Calculated properties

r²SCAN+U+rVV10 gives monoclinic MoCu5Cl12 (No. 12) an energy above hull (E_hull) of 15 meV/atom, a total DOS at the Fermi energy of 0.32 per eV per atom, an unenhanced Sommerfeld coefficient γ of 13.5 mJ/(mol K²) and a mass density of 3.66 g/cm^3.
r²SCAN predicts that tetragonal Mg2La2Sb2N (No. 139) has an energy above hull (E_hull) of 34 meV/atom, a cohesion energy of 4.19 eV/atom, a total DOS at the Fermi energy of 0.30 per eV per atom, an unenhanced Sommerfeld coefficient γ of 4.97 mJ/(mol K²), a mass density of 5.73 g/cm^3 and an E_form (SOC) of -1.172 eV/atom.
r²SCAN predicts that orthorhombic IrTi3N (No. 74) has an energy above hull (E_hull) of 0.0 meV/atom, a cohesion energy of 6.50 eV/atom, a total DOS at the Fermi energy of 0.34 per eV per atom, an unenhanced Sommerfeld coefficient γ of 4.05 mJ/(mol K²), a mass density of 8.56 g/cm^3 and an E_form (SOC) of -1.311 eV/atom.
r²SCAN predicts that Pd7GaP2Te2 (I4/mmm) has an energy above hull (E_hull) of 48 meV/atom, a cohesion energy of 4.03 eV/atom, a total DOS at the Fermi energy of 0.27 per eV per atom, an unenhanced Sommerfeld coefficient γ of 7.6 mJ/(mol K²), a mass density of 8.68 g/cm^3 and an E_form (SOC) of -0.456 eV/atom.
r²SCAN+rVV10 gives monoclinic CuLa4Te3 (No. 13) an energy above hull (E_hull) of 52 meV/atom, a cohesion energy of 4.94 eV/atom, a total DOS at the Fermi energy of 0.66 per eV per atom, an unenhanced Sommerfeld coefficient γ of 12.40 mJ/(mol K²), a mass density of 6.40 g/cm^3 and an E_form (SOC) of -1.363 eV/atom.
r²SCAN gives Sc2ZrZn (Imm2) an energy above hull (E_hull) of 76 meV/atom, a cohesion energy of 3.95 eV/atom, a total DOS at the Fermi energy of 0.97 per eV per atom, an unenhanced Sommerfeld coefficient γ of 9.16 mJ/(mol K²) and a mass density of 4.81 g/cm^3.
r²SCAN predicts that monoclinic RuHf2Si2 (No. 12) has an energy above hull (E_hull) of 30 meV/atom, a cohesion energy of 6.58 eV/atom, a total DOS at the Fermi energy of 0.35 per eV per atom, an unenhanced Sommerfeld coefficient γ of 4.15 mJ/(mol K²), a mass density of 10.39 g/cm^3 and an E_form (SOC) of -0.911 eV/atom.
r²SCAN+rVV10 predicts that monoclinic Pa3Rb2CsS8 (No. 8) has an energy above hull (E_hull) of 106 meV/atom, a cohesion energy of 5.14 eV/atom, a total DOS at the Fermi energy of 0.38 per eV per atom, an unenhanced Sommerfeld coefficient γ of 12.7 mJ/(mol K²), a mass density of 4.42 g/cm^3 and an E_form (SOC) of -1.751 eV/atom.
r²SCAN gives orthorhombic Sc2CaSe3 (No. 71) an energy above hull (E_hull) of 67 meV/atom, a cohesion energy of 4.88 eV/atom, a total DOS at the Fermi energy of 0.48 per eV per atom, an unenhanced Sommerfeld coefficient γ of 6.78 mJ/(mol K²) and a mass density of 4.63 g/cm^3.
r²SCAN gives orthorhombic Ga2Ru3Sc (No. 65) an energy above hull (E_hull) of 7 meV/atom, a cohesion energy of 5.25 eV/atom, a total DOS at the Fermi energy of 0.70 per eV per atom, an unenhanced Sommerfeld coefficient γ of 9.90 mJ/(mol K²) and a mass density of 9.35 g/cm^3.
r²SCAN predicts that tetragonal BiPd5Te (No. 123) has an energy above hull (E_hull) of 41 meV/atom, a cohesion energy of 3.82 eV/atom, a total DOS at the Fermi energy of 0.64 per eV per atom, an unenhanced Sommerfeld coefficient γ of 10.57 mJ/(mol K²), a mass density of 11.18 g/cm^3 and an E_form (SOC) of -0.206 eV/atom.
r²SCAN predicts that monoclinic Al2MoTi8 (No. 12) has an energy above hull (E_hull) of 51 meV/atom, a cohesion energy of 4.76 eV/atom, a total DOS at the Fermi energy of 0.65 per eV per atom, an unenhanced Sommerfeld coefficient γ of 16.9 mJ/(mol K²) and a mass density of 4.80 g/cm^3.
r²SCAN predicts that Y3Ir2Ag (P4/mmm) has an energy above hull (E_hull) of 12 meV/atom, a cohesion energy of 5.63 eV/atom, a total DOS at the Fermi energy of 0.52 per eV per atom, an unenhanced Sommerfeld coefficient γ of 7.32 mJ/(mol K²), a mass density of 9.89 g/cm^3 and an E_form (SOC) of -0.700 eV/atom.
r²SCAN gives tetragonal Ti4Zr (No. 87) an energy above hull (E_hull) of 100 meV/atom, a cohesion energy of 4.79 eV/atom, a total DOS at the Fermi energy of 1.18 per eV per atom, an unenhanced Sommerfeld coefficient γ of 13.95 mJ/(mol K²) and a mass density of 5.08 g/cm^3.
r²SCAN predicts that cubic GaZnRh2 (No. 225) has an energy above hull (E_hull) of 0.0 meV/atom, a cohesion energy of 4.47 eV/atom, a total DOS at the Fermi energy of 0.27 per eV per atom, an unenhanced Sommerfeld coefficient γ of 2.52 mJ/(mol K²) and a mass density of 10.61 g/cm^3.
When Al4Mn (phase not stated) is measured, the density is 3.624 g/cm³ (X-ray). r²SCAN predicts that monoclinic Al4Mn (No. 8) has an energy above hull (E_hull) of 28 meV/atom, a cohesion energy of 3.68 eV/atom, a total DOS at the Fermi energy of 0.25 per eV per atom, an unenhanced Sommerfeld coefficient γ of 2.95 mJ/(mol K²) and a mass density of 3.68 g/cm^3.
r²SCAN gives tetragonal In3Pd12Zr (No. 123) an energy above hull (E_hull) of 17 meV/atom, a cohesion energy of 4.47 eV/atom, a total DOS at the Fermi energy of 0.56 per eV per atom, an unenhanced Sommerfeld coefficient γ of 21.3 mJ/(mol K²) and a mass density of 11.11 g/cm^3.
r²SCAN+rVV10 predicts that Ba2MgAu3Bi4 (P-4m2) has an energy above hull (E_hull) of 69 meV/atom, a cohesion energy of 3.39 eV/atom, a total DOS at the Fermi energy of 0.15 per eV per atom, an unenhanced Sommerfeld coefficient γ of 3.5 mJ/(mol K²), a mass density of 9.89 g/cm^3 and an E_form (SOC) of -0.570 eV/atom.
r²SCAN predicts that rhombohedral Ce2SeS (No. 166) has an energy above hull (E_hull) of 0.0 meV/atom, a cohesion energy of 5.61 eV/atom, a total DOS at the Fermi energy of 0.78 per eV per atom, an unenhanced Sommerfeld coefficient γ of 7.40 mJ/(mol K²) and a mass density of 6.25 g/cm^3.
r²SCAN gives cubic BiAuPd6 (No. 225) an energy above hull (E_hull) of 0.0 meV/atom, a cohesion energy of 3.97 eV/atom, a total DOS at the Fermi energy of 0.58 per eV per atom, an unenhanced Sommerfeld coefficient γ of 10.88 mJ/(mol K²), a mass density of 13.31 g/cm^3 and an E_form (SOC) of -0.155 eV/atom.
r²SCAN predicts that Ba2Sr2In2N (I41/amd) has an energy above hull (E_hull) of 31 meV/atom, a cohesion energy of 3.06 eV/atom, a total DOS at the Fermi energy of 0.63 per eV per atom, an unenhanced Sommerfeld coefficient γ of 10.43 mJ/(mol K²) and a mass density of 5.12 g/cm^3.
r²SCAN predicts that orthorhombic Ti3SiC (No. 63) has an energy above hull (E_hull) of 8 meV/atom, a cohesion energy of 6.13 eV/atom, a total DOS at the Fermi energy of 0.61 per eV per atom, an unenhanced Sommerfeld coefficient γ of 7.15 mJ/(mol K²) and a mass density of 4.51 g/cm^3.
r²SCAN gives tetragonal AuLaGe3 (No. 107) an energy above hull (E_hull) of 102 meV/atom, a cohesion energy of 4.28 eV/atom, a total DOS at the Fermi energy of 0.41 per eV per atom, an unenhanced Sommerfeld coefficient γ of 4.80 mJ/(mol K²), a mass density of 8.63 g/cm^3 and an E_form (SOC) of -0.496 eV/atom.
r²SCAN gives monoclinic IrNi4Co3 (No. 12) an energy above hull (E_hull) of 57 meV/atom, a cohesion energy of 4.96 eV/atom, a total DOS at the Fermi energy of 0.98 per eV per atom, an unenhanced Sommerfeld coefficient γ of 18.40 mJ/(mol K²), a mass density of 11.18 g/cm^3 and an E_form (SOC) of 0.030 eV/atom.
r²SCAN+rVV10 gives rhombohedral ScCaSb2 (No. 166) an energy above hull (E_hull) of 89 meV/atom, a cohesion energy of 4.03 eV/atom, a total DOS at the Fermi energy of 0.46 per eV per atom, an unenhanced Sommerfeld coefficient γ of 4.32 mJ/(mol K²), a mass density of 4.81 g/cm^3 and an E_form (SOC) of -1.028 eV/atom.
r²SCAN+U gives Cs3Ag2PuBr9 (P-3m1) an energy above hull (E_hull) of 13 meV/atom, a total DOS at the Fermi energy of 0.36 per eV per atom, an unenhanced Sommerfeld coefficient γ of 12.8 mJ/(mol K²), a mass density of 4.92 g/cm^3 and a N(E_F) including spin-orbit coupling of 0.42 per eV per atom.
r²SCAN predicts that monoclinic TiRhPdSe4 (No. 8) has an energy above hull (E_hull) of 10 meV/atom, a cohesion energy of 4.27 eV/atom, a total DOS at the Fermi energy of 0.52 per eV per atom, an unenhanced Sommerfeld coefficient γ of 8.61 mJ/(mol K²) and a mass density of 7.02 g/cm^3.
r²SCAN predicts that tetragonal Co5Cr2V (No. 139) has an energy above hull (E_hull) of 124 meV/atom, a cohesion energy of 4.32 eV/atom, a total DOS at the Fermi energy of 0.58 per eV per atom, an unenhanced Sommerfeld coefficient γ of 10.88 mJ/(mol K²) and a mass density of 8.08 g/cm^3.
r²SCAN predicts that cubic CoCaP (No. 198) has an energy above hull (E_hull) of 111 meV/atom, a cohesion energy of 4.20 eV/atom, a total DOS at the Fermi energy of 0.27 per eV per atom, an unenhanced Sommerfeld coefficient γ of 1.89 mJ/(mol K²) and a mass density of 4.15 g/cm^3.
r²SCAN gives hexagonal Ga3PdCa3Si2 (No. 189) an energy above hull (E_hull) of 81 meV/atom, a cohesion energy of 3.73 eV/atom, a total DOS at the Fermi energy of 0.29 per eV per atom, an unenhanced Sommerfeld coefficient γ of 6.03 mJ/(mol K²) and a mass density of 4.58 g/cm^3.
r²SCAN gives orthorhombic ZnNiFe2N (No. 65) an energy above hull (E_hull) of 45 meV/atom, a cohesion energy of 4.17 eV/atom, a total DOS at the Fermi energy of 0.49 per eV per atom, an unenhanced Sommerfeld coefficient γ of 5.75 mJ/(mol K²) and a mass density of 7.62 g/cm^3.
r²SCAN gives tetragonal In3PtY4 (No. 123) an energy above hull (E_hull) of 54 meV/atom, a cohesion energy of 4.45 eV/atom, a total DOS at the Fermi energy of 0.52 per eV per atom, an unenhanced Sommerfeld coefficient γ of 9.84 mJ/(mol K²), a mass density of 7.37 g/cm^3 and an E_form (SOC) of -0.777 eV/atom.